| Compound | Symmetry | Method | Volume of the unit cell [Å³] | Number of formula units Z |
|---|---|---|---|---|
| AgAl | I41/amd | MACE-MPA-0 (machine-learned potential) | 133.6 | 4 |